DFT results

La2RhIrAs2O2 (space group P-4m2) by DFT-r2SCAN => energy above hull 0.0 meV/atom, cohesive energy 6.09 eV/atom, states at Fermi level 0.38 per eV per atom, unenhanced Sommerfeld coefficient 7.28 mJ/(mol K²), density 8.62 g/cm³, formation energy with spin-orbit coupling -2.108 eV/atom
HfTiGe4 (space group Amm2), (001) in-plane biaxial strain of +2.4% by PBEsol+DMFT => electronic heat capacity coefficient γ 5.082 mJ/(mol K²)
TiNbV2N4 (space group P4/mmm), -1% biaxial strain in the (110) plane by PBEsol+DMFT => electronic heat capacity coefficient γ 48.408 mJ/(mol K²)
HfIr6Zn5 (space group Cmmm) by DFT-r2SCAN => energy above hull 62 meV/atom, cohesive energy 5.11 eV/atom, states at Fermi level 0.36 per eV per atom, unenhanced Sommerfeld coefficient 10.3 mJ/(mol K²), density 16.24 g/cm³, formation energy with spin-orbit coupling -0.391 eV/atom
Dy12Re5C15 (space group P-62m) by DFT-r2SCAN (remark: 4f levels left out) => energy above hull 11 meV/atom, states at Fermi level 0.29 per eV per atom, unenhanced Sommerfeld coefficient 21.8 mJ/(mol K²), density 10.09 g/cm³, formation energy with spin-orbit coupling -0.516 eV/atom
Ni2VGa (space group I4/mmm) by DFT-r2SCAN => energy above hull 10 meV/atom, cohesive energy 4.51 eV/atom, states at Fermi level 0.54 per eV per atom, unenhanced Sommerfeld coefficient 5.08 mJ/(mol K²), density 8.29 g/cm³
CsSbO(OH)4 (space group P-1) by DFT-r2SCAN => vibrational entropy (50 K) 29 J/(mol K), vibrational entropy (100 K) 68 J/(mol K), vibrational entropy (200 K) 138 J/(mol K), vibrational entropy (298 K) 196 J/(mol K), vibrational entropy (600 K) 328 J/(mol K), vibrational entropy (1000 K) 441 J/(mol K)
SrMg2F6 (space group P-31m) by DFT-r2SCAN => vibrational entropy (50 K) 14.4 J/(mol K), vibrational entropy (100 K) 53.1 J/(mol K), vibrational entropy (200 K) 136.8 J/(mol K), vibrational entropy (298 K) 206.1 J/(mol K), vibrational entropy (600 K) 348.3 J/(mol K), vibrational entropy (1000 K) 459.9 J/(mol K)